Calculated properties

We ran r2SCAN+rVV10 with HSE06 band edges on BaF₂(110)/KHoS₂(101̄4) (remark: 4f levels left out) and found that its valence band offset Ev(BaF₂) − Ev(KHoS₂) is -4.88 eV and its conduction band offset Ec(BaF₂) − Ec(KHoS₂) is 0.778 eV.
When Ni₃Na₃AsO₈ [P1̄, no. 2] is calculated with hybrid DFT (HSE06), the maximum absolute local magnetic moment on Ni (atomic-sphere integration) is 1.69 Bohr magnetons and the maximum absolute local magnetic moment on O (atomic-sphere integration) is 0.12 Bohr magnetons.
When MgSr₂Sb₂ [Cmc2₁, no. 36] (uniaxially strained by -2.4% along [001]) is calculated with AM05, the atomic volume is 33.1 A^3/atom.
We ran DFT (r2SCAN) on FeCrZr [Amm2, no. 38] and found that its stiffness coefficient c44 is 62.5 GPa, its stiffness coefficient c55 is 51.2 GPa and its stiffness coefficient c66 is 63.7 GPa.
We ran r2SCAN+rVV10 on Pd(111) on YF3(111) (β-YF3 structure) (remark: this method failed a lab check: a work of adhesion's change between two substrates) and found that its work of separation is 0.630 J/m^2, its work of adhesion (capped at twice the metal surface energy) is 0.635 J/m^2 and its wetting angle is 132 degrees.
We ran learned potential, on a structure that it relaxed and DFT didn't on the (001) surface of MoNb₂ [I4/mmm, no. 139] and found that its CO adsorption energy E_ads by machine-learned force field (MLFF-optimised geometry, not re-optimised with DFT) is -3.38 eV.
We ran DFT (r2SCAN) on Ir₃NpB₂ [P6/mmm, no. 191] and found that its DOS(EF) (with SOC) is 0.41 per eV per atom.
When W-site Sb in triclinic tungsten trioxide [P1̄, no. 2] (2i position, fractional coordinates 0.25, 0.53, 0.72) is calculated with r2SCAN with HSE06 band edges, the acceptor level (1-/0) above Ev is 0.89 eV and the acceptor level (1-/0) below Ec is 2.08 eV.